Simulation summary

According to r²SCAN+D4, HfSiTe (hafnium silicon telluride) [P4/nmm, tetragonal] has an interlayer slip barrier per unit area of 6.39 meV/Å^2 and a sliding barrier ΔE_slide (larger value if there are two inequivalent gaps) of 6.39 meV/Å^2.

At the r²SCAN+D4 level, VTe2I2 [C2/m, monoclinic] shows an interlayer slip barrier per unit area of 1.06 meV/Å^2.

According to r²SCAN+rVV10, GdH2Cl [R-3m, rhombohedral] has an interlayer slip barrier per unit area of 1.17 meV/Å^2 and a sliding barrier ΔE_slide (larger value if there are two inequivalent gaps) of 1.17 meV/Å^2.